rhombohedral Cs₂RbAmF₆ (No. 166) by r2SCAN => site moments (Am) 5.37 μB
trigonal TiSn₂S₃Se₃ (No. 156) by rVV10 => lowest optical phonon at the zone centre (negative if imaginary) 19.60 cm⁻¹
tetragonal Nb₃Au (No. 123) by r2SCAN => resistivity times mean free path along worst axis 9.80 ×10⁻¹⁶ Ω m²
triclinic MgAs₄O₈ (No. 2) by r2SCAN+D3(BJ)-ATM => energy of formation -1.35 eV per atom
orthorhombic LaYMn₂Co₂As₄ (No. 21), on the lattice of LaYMn2Co2P4 by PBEsol => lowest optical phonon at the zone centre (negative if imaginary) 84.87 cm⁻¹
rhombohedral Ca₃N (No. 167) by r2SCAN => volume 29.5 Å³ per atom
rhombohedral LaCo₂Ru (No. 160) by r2SCAN => mean Bader charge (La) 1.48 e, mean Bader charge (Co) -0.28 e, mean Bader charge (Ru) -0.91 e
DyRu2SiC (Cmcm), (100) surface, ending in DyRu2SiC over DyRu2SiC by r2SCAN => outer atoms move out from slab middle (Dy) -0.30 Å, outer atoms move out from slab middle (Ru) -0.02 Å, outer atoms move out from slab middle (Si) -0.01 Å, outer atoms move out from slab middle (C) 0.02 Å
trigonal Mn₂PdO₆ (No. 162) by r2SCAN+U+rVV10 => mean electron mass 1.50 electron masses
P-4m2 InGaSb2(001) [zincblende (100)] on Pm-3m RbCaF3(100) by r2SCAN+rVV10 with HSE06 band edges => valence offset (film less substrate) 5.68 eV, conduction offset (film less substrate) -2.92 eV
RbErO₂ (0001) grown on GeSe (100) by r2SCAN+rVV10 => work of separation 0.27 J/m², shortest distance across 3.63 Å, interface dipole -2.45 eV
orthorhombic HfTaC (No. 62) by r2SCAN => mean Bader charge (Hf) 1.33 e, mean Bader charge (Ta) 0.84 e, mean Bader charge (C) -2.17 e
tetragonal DyBi₂O₄I (No. 123), I-on-O antisite, in the growth that favours it most by r2SCAN with HSE06 band edges => formation energy with Fermi level at valence band top (charge +1) 3.54 eV, formation energy with Fermi level at valence band top (charge 0) 5.71 eV
orthorhombic SnPb₃S₃Se (No. 47) by PET-OMat-S (machine-learned potential) => volume 27.3 Å³ per atom
rhombohedral Na₄RhPu₃S₈ (No. 166) by r2SCAN => electron mass (in the ab plane) 0.51 m_e, electron mass (along c) 0.93 m_e
triclinic K₄NiSb₂S₈ (No. 2), on the lattice of K4NiP2S8 by GW (G0W0@r2SCAN) => computed smallest direct gap 2.540 eV